{"formula": "Pt2VAl", "sg": "P4/mmm, tetragonal", "xc": "r²SCAN", "real relative permittivity (n² − k²) at 633 nm": 8.1, "imaginary part of the dielectric function at 633 nm": 25}
{"formula": "LaTi4(PO4)6", "sg": "P1, triclinic", "xc": "r²SCAN+U", "valence-band separation Ev1 − Ev2 within the VBM spin channel [eV]": 2.83, "magnitude of the VBM offset between spin channels [eV]": 2.86}
{"formula": "La2Cu3InGa4", "sg": "P-4m2, tetragonal", "xc": "r²SCAN", "interband imaginary permittivity ε″ at 0.5 eV": 62, "interband imaginary permittivity ε″ at 0.75 eV": 31, "interband imaginary permittivity ε″ at 1 eV": 25, "interband imaginary permittivity ε″ at 1.25 eV": 21, "interband imaginary permittivity ε″ at 1.5 eV": 17, "interband imaginary permittivity ε″ at 2 eV": 17}
{"formula": "Ba3Tb2O5Cl2", "sg": "I4/mmm, tetragonal", "case": "hole carriers", "xc": "r²SCAN + SOC", "Seebeck coefficient at room temperature and a carrier concentration of 1e+18 cm⁻³ [uV/K]": 554, "Seebeck coefficient at room temperature and a carrier concentration of 1e+19 cm⁻³ [uV/K]": 357, "Seebeck coefficient at room temperature and a carrier concentration of 1e+20 cm⁻³ [uV/K]": 174, "Seebeck coefficient at room temperature and a carrier concentration of 1e+21 cm⁻³ [uV/K]": 63}